First-principles data

crystal & space group & functional & surface energy γ [J/m2] \\
\hline
Zn4MnSe5(11-4) slab & Cm & r2SCAN & 0.44 \\
InIr3Te2S3(011) slab & P212121 & r2SCAN+rVV10 & 1.15 \\